Boltzmann equation in r²SCAN run on Y6IrO12 in R-3 (remark: without scattering by spins) finished: ratio of the best direction's lattice thermal conductivity to the worst's at 300 K by the Boltzmann equation in r2SCAN = 1.26, lattice thermal conductivity in its worst direction at 300 K by the Boltzmann equation in r2SCAN = 5.06 W/(m K), mean lattice thermal conductivity in r2SCAN at 300 K = 5.5 W/(m K)